Calculated properties

Calculations on Si$_\text{B}$ in AgBS$_2$ (space group R3c, rhombohedral) with r²SCAN with HSE06 band edges yield a transition level (−1/+1) above E$_v$ of 1.09 eV and a transition level (−1/+1) below E$_c$ of 1.94 eV.

With DFT (r2SCAN), we obtain for TlCu$_2$TeSe (space group I4mm, tetragonal) a calculated fundamental gap including spin–orbit effects of 0.00 eV.

Calculations on Ta$_2$B (101) (CuAl2 type) with a Nb (110) overlayer with r²SCAN+rVV10 yield an interface separation energy of 4.52 J/m2, an adhesion energy W$_{ad}$ (capped at twice the metal's surface energy) of 4.52 J/m2, a Young contact angle θ$_Y$ of 35 ° and an interfacial spacing d of 1.94 Å.

With hybrid DFT (HSE06), we obtain for Na$_2$MgZnSb$_2$ (space group Ibam, orthorhombic) a calculated E$_g$^dir of 1.21 eV, a calculated fundamental gap including spin–orbit effects of 0.76 eV and a calculated minimum direct band gap with spin-orbit coupling of 1.03 eV.

Calculations on Mn$_2$Fe$_3$Ge (space group I4$_1$/amd, tetragonal) with DFT (r2SCAN) yield a calculated bandgap of 0.00 eV.

Calculations on Mn$_7$Fe(331) (space group Fm-3m, cubic) with DFT (r2SCAN) yield a surface energy per unit area of 1.90 J/m2.

Calculations on Ta$_5$WMo$_4$ (space group P4/mmm, tetragonal) with DFT (PBEsol) yield an electronic density of states near the Fermi level (within about 0.2 eV) of 0.693 states/eV per atom.

Calculations on Cu$_3$Ag$_2$(001) (space group P4/nmm, tetragonal) with DFT (r2SCAN) yield a workfunction of 4.23 eV.

Calculations on NaCuZnF6 (space group P-31c) with DFT (r2SCAN) yield a 300 K effective density of valence-band states N$_V$ of 7.7e+20 cm^-3, a spacing between the uppermost valence band and the next one of like spin of 0.00 eV and an energy separation between the spin-up and spin-down valence-band maxima of 0.06 eV.

Calculations on La$_3$Pd$_{13}$B$_2$ (space group P6/mmm, hexagonal) with DFT (r2SCAN) yield a 5d-projected local density of states at the Fermi level per eV per lanthanum atom of 0.30, a 4f-projected local density of states at the Fermi level per eV per lanthanum atom of 0.036, a 4d-projected local density of states at the Fermi level per eV per palladium atom of 0.19 and a 2p-projected local density of states at the Fermi level per eV per boron atom of 0.31.

Calculations on F$_\text{Te}$ in TlLuTe$_2$ (space group R-3m, rhombohedral) (in the growth that favours it most) with r²SCAN+rVV10 with HSE06 band edges yield a defect formation energy ΔH$_D$,q (q = +1, E$_F$ = E$_V$) of 1.49 eV, a defect formation energy ΔH$_D$,q (q = 0, E$_F$ = E$_V$) of 2.02 eV and a defect formation energy ΔH$_D$,q (q = -1, E$_F$ = E$_V$) of 3.22 eV.

With r²SCAN+U, we obtain for Ni$_3$TeO$_8$ (space group P2, monoclinic) a N(E$_F$) including spin-orbit coupling of 0.03 per eV per atom.

Calculations on LiReO$_4$(010) (space group P-1, triclinic) (terminated by O over LiReO (out of Li$_2$ReO$_2$), half a layer of O and LiO$_4$, from the bulk band edges) with hybrid DFT (HSE06) yield a surface ionization potential (IP) of 9.15 eV.

Calculations on Co3OF5 (space group Amm2) with r²SCAN+U yield a width of the fully spin-polarized energy window below the VBM of 0.17 eV and an opposite-spin conduction band edge above the CBM of 2.19 eV.

Calculations on Ag$_2$CdSiSe$_4$ (space group I-42m, tetragonal) (-1% uniaxial strain along [001]) with B3LYP+SOC yield a calculated lowest direct band-gap energy E$_{dir}$ of 1.464 eV, a strain energy of 0.270 meV atom⁻¹ and a σ$_{uniaxial}$ (tensile > 0) of -0.320 GPa.

With r²SCAN+U, we obtain for AgMgCrF$_6$ (space group P-31c, trigonal) a root mean square atomic displacement (Ag, ∥ c, 298 K) of 0.108 Å, a u$_{rms}$,⊥c(Ag, 298 K) of 0.130 Å, a root mean square atomic displacement (Mg, ∥ c, 298 K) of 0.134 Å, a u$_{rms}$,⊥c(Mg, 298 K) of 0.096 Å, a root mean square atomic displacement (Cr, ∥ c, 298 K) of 0.118 Å and a u$_{rms}$,⊥c(Cr, 298 K) of 0.090 Å.

Calculations on a random substitutional alloy of Sr$_2$V$_{0.5}$Sn$_{0.5}$O$_4$ (space group I4/mmm, tetragonal) with r²SCAN+U yield a mixing energy per atom (ΔE$_{mix}$) of 7.6 meV atom⁻¹, a regular solution parameter Ω of 0.213 eV per shared site, a net spin magnetization of 0.00 μ_B/atom, a theoretical density of 5.45 g cm⁻³ and a relative volume deviation from Vegard's law of 0.2 %.

With DFT (r2SCAN), we obtain for the (11-23) surface of LaFe2H6 (space group P6/mmm) a surface energy per unit area of 1.08 J/m2.

Calculations on BiNb$_6$S$_8$ (space group P-3, trigonal) with DFT (r2SCAN) yield a 6s-projected local density of states at the Fermi level per eV per bismuth atom of 0.007, a 6p-projected local density of states at the Fermi level per eV per bismuth atom of 1.52, a 4d-projected local density of states at the Fermi level per eV per niobium atom of 0.40 and a 3p-projected local density of states at the Fermi level per eV per sulfur atom of 0.073.

With DFT (r2SCAN), we obtain for CaTcIrSi$_2$ (space group I-4m2, tetragonal) a 4d-projected electron count per Tc site in the occupied bands of 6.6, a centre of gravity of the occupied Tc 4d states with respect to the Fermi energy of -2.05 eV, a 5d-projected electron count per Ir site in the occupied bands of 8.2, a centre of gravity of the occupied Ir 5d states with respect to the Fermi energy of -3.17 eV, a 3p-projected electron count per Si site in the occupied bands of 3.0 and a centre of gravity of the occupied Si 3p states with respect to the Fermi energy of -3.64 eV.

Calculations on CsCN5 (space group P21/c) with DFT (r2SCAN) yield an energy above the ground-state hull of 244 meV atom⁻¹, an atomization energy per atom of 4.58 eV per atom and a theoretical density of 3.11 g cm⁻³.

Calculations on Be$_3$(PO$_4$)$_2$ (space group C2/c, monoclinic) with DFT (r2SCAN) yield a ratio of bulk to shear moduli (K/G) of 1.53, a longitudinal acoustic velocity of 8.59 km s⁻¹, a transverse speed of sound of 5.08 km s⁻¹, a Debye velocity of 5.62 km s⁻¹, a Debye temperature θ$_D$ of 786 K and a κ$_{ph}$,min of 2.3 W/mK.

Calculations on Ta$_5$Al (space group Cmmm, orthorhombic) with DFT (r2SCAN) yield a N(E$_F$) including spin-orbit coupling of 0.98 per eV per atom and an E$_{coh}$ with spin-orbit coupling of 6.95 eV per atom.

Calculations on Pd$_5$AgTe (space group P4/mmm, tetragonal) with DFT (r2SCAN) yield an average Bader volume per Pd atom of 17.0 Å^3, an average Bader volume per Ag atom of 15.4 Å^3 and an average Bader volume per Te atom of 19.7 Å^3.

Calculations on C$_9$H$_{13}$Cl$_2$N$_3$O$_4$PtS (space group P-1, triclinic) with r²SCAN+rVV10 shifted to the HSE06 gap yield a real part of the refractive index at 589 nm with the electric field 51° off the a axis of 1.72, a real part of the refractive index at 589 nm with the electric field 39° off the a axis of 1.91 and an index of refraction at 589 nm for light polarized 41° from the c-axis of 2.08.

Calculations on Ni(O$_2$)$_2$F$_2$ (space group Pca2$_1$, orthorhombic) with r²SCAN+rVV10 and HSE06 yield an elastic stiffness constant C$_{11}$ of 23.6 GPa, an elastic stiffness constant C$_{12}$ of 7.3 GPa, an elastic stiffness constant C$_{13}$ of 15.0 GPa, an elastic stiffness constant C$_{22}$ of 19.2 GPa, an elastic stiffness constant C$_{23}$ of 7.5 GPa and an elastic stiffness constant C$_{33}$ of 52.9 GPa.

With SevenNet-0 (machine-learned potential), we obtain for NbPb$_2$CGe$_2$ (space group I-4m2, tetragonal) a frequency of the lowest Γ-point optical mode (negative values denote imaginary frequencies) of -57.06 1/cm.

With r²SCAN+rVV10, we obtain for C11H9F2N5OS (space group P-1) an electron effective mass along an axis tilted 16 degrees from [01−1] of 3.9 m_e and an electron effective mass along an axis tilted 7 degrees from [011] of 6.3 m_e.

Calculations on Cd$_3$PbTe$_4$ (space group P-43m, cubic) with MACE-MPA-0 (machine-learned potential) yield a V/N of 40.4 A^3/atom.

With DFT (r2SCAN), we obtain for RhInSn (space group F-43m, cubic) an unscreened plasma energy of the conduction electrons of 7.22 eV, a lowest plasmon frequency of 13.54 eV, a localized surface plasmon resonance quality factor −ε$_1$/ε$_2$ at 633 nm of 0.02, an absorptance averaged over the solar spectrum in the opaque limit of 34 %, a visible transmittance T$_{vis}$ at a film thickness of 10 nm of 38 % and an avg. Im ε$_{inter}$ for λ from 800 to 2500 nm of 11.

With r²SCAN+rVV10, we obtain for Ca$_2$YScTe$_4$ (space group P2/m, monoclinic) a rigidity modulus of 32.5 GPa, a Young's modulus E of 81.1 GPa, a Poisson's ratio of 0.25, a theoretical density of 5.16 g cm⁻³, a bulk modulus of 53.7 GPa and a universal anisotropy factor A$_U$ of 1.4.

Calculations on Ca$_2$Pt$_3$Zn (space group R-3m, rhombohedral) with DFT (r2SCAN) yield a C$_{abs}$/V of a small sphere in water (400–700 nm) of 18 μm²/μm³ and a C$_{abs}$/V of a small sphere in water (700–1350 nm) of 5.2 μm²/μm³.